Crystal & Space group & Theory & Remark & Result & expt. \\
\hline
Al2RhFe & P4/mmm & revTPSS & the magnetic order is undecided & largest atomic moment 0.54 μB; magnetisation 0.11 T; size of the spin polarisation at Fermi level 68 %; lead of parallel spins over the best other order 4 meV per magnetic atom & - \\
KMnHTe & Cmcm & r2SCAN+rVV10 & - & largest atomic moment 3.67 μB; magnetisation 0.00 T; lead of parallel spins over the best other order -65 meV per magnetic atom & - \\
InZnV6 & P4/mmm & r²SCAN & - & largest atomic moment 1.87 μB; magnetisation 0.00 T; size of the spin polarisation at Fermi level 0.00 %; lead of parallel spins over the best other order -211 meV per magnetic atom & - \\
Ga8Co4Y & I4/mmm & r²SCAN & the magnetic order is undecided & largest atomic moment 1.09 μB; magnetisation 0.00 T; size of the spin polarisation at Fermi level 0.00 %; lead of parallel spins over the best other order -4 meV per magnetic atom & - \\
D019 GaFe3 & - & r²SCAN & - & largest atomic moment 2.61 μB; magnetisation 1.76 T; size of the spin polarisation at Fermi level 22 %; lead of parallel spins over the best other order 61 meV per magnetic atom & GaFe3 (Fm-3m): ordered moment = 1.5 μB (for Fe, 298 K, site A) \\
In2Cu2O5 & P2_12_12 & r2SCAN+U & - & largest atomic moment 0.67 μB; magnetisation 0.00 T; lead of parallel spins over the best other order -1 meV per magnetic atom & - \\
Hf5PtBi2 & I4/mcm & r2SCAN+rVV10 & the magnetic order is undecided & largest atomic moment 0.12 μB; magnetisation 0.07 T; size of the spin polarisation at Fermi level 17 %; lead of parallel spins over the best other order 2 meV per magnetic atom & - \\
VB2O4 & C2/c & HSE & - & largest atomic moment 2.18 μB; magnetisation 0.00 T; lead of parallel spins over the best other order -246 meV per magnetic atom & - \\
TiNi2BaO6 & P-1 & r2SCAN+U & the magnetic order is undecided & largest atomic moment 1.55 μB; magnetisation 0.21 T; size of the spin polarisation at Fermi level 100 %; lead of parallel spins over the best other order 0.0 meV per magnetic atom & - \\
Fe3Si & Fm-3m & r²SCAN & - & largest atomic moment 2.65 μB; magnetisation 1.72 T; size of the spin polarisation at Fermi level 40 %; lead of parallel spins over the best other order 80 meV per magnetic atom & ordered moment = 2.15 μB (Cu2MnAl type, for Fe, Fe II site), saturation magnetisation = 1.24 T \\
AlNiCuBr6 & R3 & r²SCAN & the magnetic order is undecided & largest atomic moment 1.53 μB; magnetisation 0.10 T; lead of parallel spins over the best other order -1 meV per magnetic atom & - \\
VLiOF3 & P-1 & r2SCAN+U+rVV10 & the magnetic order is undecided & largest atomic moment 1.27 μB; magnetisation 0.16 T; size of the spin polarisation at Fermi level 100 %; lead of parallel spins over the best other order 1 meV per magnetic atom & - \\